Simulation summary

## Co4AgGa5 (P4/mmm)
DFT (r2SCAN) results
bare conduction-electron plasma energy Ep: 4.39 eV
lowest of the three principal unscreened plasma energies: 2.86 eV
lowest-energy plasmon: 16.44 eV
plasmonic figure of merit −ε′/ε″ at 633 nm: 0.03
αs (opaque sample): 45 %
T_vis of a 10 nm film: 30 %